First-principles data

We ran r2SCAN meta-GGA on cubic YAgZn$_{2}$ (space group Fm-3m) and found that its bulk modulus B is 83 GPa. When tetragonal Li$_{2}$Ag$_{2}$TiS$_{4}$ (space group I-42m) is calculated with DFT (PBEsol), the C33 is 32.03 GPa, the C44 is 12.48 GPa, the ν$_{H}$ is 0.285, the longitudinal sound velocity v$_{l}$ (polycrystalline) is 3.910 km s⁻¹, the speed of sound (shear waves, polycrystal) is 2.145 km s⁻¹ and the elastic-constant Debye temperature T$_{D}$ is 261.3 K.